Crystal, Symmetry, Theory, E_g (r2SCAN+SOC) [eV]
C12H8N2O4Zn, Fdd2, r2SCAN + spin-orbit coupling, 3.37
RbCu2I3, Cmcm, r2SCAN + spin-orbit coupling, 2.61
CdSb2H4F16, P-1, r2SCAN + spin-orbit coupling, 5.49
(SOF3)(AsF6), Pnma, r2SCAN + spin-orbit coupling, 5.66
Tl2AgScCl6, R-3, r2SCAN + spin-orbit coupling, 3.31
Cs2Mg(SeO4)2·6H2O Tutton's salt, -, r2SCAN + spin-orbit coupling, 4.91
C12H15BrN2O2, P21/m, r2SCAN + spin-orbit coupling, 3.29
KBeScSe3, Cmcm, r2SCAN + spin-orbit coupling, 1.86